At the mBEEF level, Mg4ZnSe5 (R3m) shows a unit cell volume (hexagonal axes) of 767.7 Å³ and a number of atoms in the cell of 30.

According to DFT-r2SCAN, orthorhombic strontium beryllium oxide (SrBeO<sub>2</sub>) (Cmcm, no. 63) has a volume of the unit cell of 178.4 Å³, a number of formula units Z of 4 and a volume per atom of 11.15 Å³.

At the DFT-PBE level, monoclinic Fe<sub>3</sub>Cr<sub>2</sub>O<sub>7</sub>F<sub>7</sub> (Cm, no. 8) shows a unit cell volume (38 atoms) of 818.5 Å³.

According to DFT-HSE06, Ca6NiCu5As6 (Amm2) has a volume of the unit cell (36 atoms) of 736.6 Å³ and a volume per atom of 20.46 Å³.

At the DFT-PBEsol level, hexagonal iridium boride (IrB) (P-6m2, no. 187) shows a cell volume of 21.28 Å³ and a number of formula units Z of 1.

According to DFT-PBEsol, Ba2Y5Mg6 (I4/mmm) has a unit cell volume of 786.0 Å³ and a number of atoms in the cell of 26.

According to DFT-r2SCAN, orthorhombic hafnium zirconium nitride (HfZr<sub>2</sub>N<sub>4</sub>) (Cmcm, no. 63) has a unit cell volume of 340.2 Å³ and a number of formula units Z of 4.

At the DFT-r2SCAN level, trigonal intermetallic Al<sub>3</sub>NiRu (P3m1, no. 156) shows a cell volume (Z = 1) of 72.72 Å³.

According to DFT-PBE, cubic Ag (Im-3m, no. 229) has a cell volume of 35.94 Å³ and a number of atoms in the cell of 2.

At the rev-vdW-DF2 level, Re2S2TeSe (Imm2) shows a volume of the conventional unit cell of 490.3 Å³, a number of atoms in the cell of 24 and a volume per atom of 20.43 Å³.

According to r2SCAN+rVV10, orthorhombic sodium gallium sulfide (NaGa<sub>5</sub>S<sub>8</sub>) (Cmc2<sub>1</sub>, no. 36) has a volume of the conventional unit cell (Z = 4) of 1233 Å³.

According to DFT-r2SCAN, monoclinic strontium copper iridium oxide (Sr<sub>2</sub>Cu<sub>2</sub>IrO<sub>5</sub>) (C2/c, no. 15) has a cell volume V of 2067 Å³ and a number of atoms in the cell of 160.

According to r2SCANh, monoclinic Bi<sub>2</sub>O<sub>3</sub> has a unit-cell volume (Z = 4) of 333.4 Å³.

According to r2SCAN+rVV10, tetragonal SrCdSbP (P4/nmm, no. 129) has a cell volume (Z = 2) of 208.2 Å³.

At the HSEsol level, tetragonal zinc tin sulfide (Zn<sub>4</sub>SnS<sub>5</sub>) (I4/mmm, no. 139) shows a unit-cell volume of 348.5 Å³ and a number of formula units Z of 2.

According to DFT-PBEsol, monoclinic Pt<sub>8</sub>GeSi<sub>7</sub> (Pm, no. 6) has a cell volume V of 241.0 Å³ and a number of formula units Z of 1.